compound, symmetry, system, theory, γ [mJ/(mol K²)]
Nd₃FeSn, #221, on the lattice of Sc3FeSn, PBEsol+DMFT, 8.480
VPt₄, #87, -, PBEsol+DMFT, 17.880
MoGe₃S₄Se₄, #156, -, PBEsol+DMFT, 8.64
Mo₃TeS₈, #166, -, PBEsol+DMFT, 66.91
VW₂AlC₂, #194, -, PBEsol+DMFT, 11.046
NbRuCoIr, #216, -, PBEsol+DMFT, 29.136
Ru6CoNi3, P4mm, -, PBEsol+DMFT, 48.30
LaFeCN, #129, -, PBEsol+DMFT, 4.936
Zn2SbTi3O8, R-3m, -, PBEsol+DMFT, 22.33
Ti₄CN₃, #13, "(110) slab, 7.6 Å film", PBEsol+DMFT, 6.656
TaVIr₆Al₄, #139, -1.2% uniaxial strain along [001], PBEsol+DMFT, 13.98
CoV, #221, "(110) slab, 8.1 Å film", PBEsol+DMFT, 25.16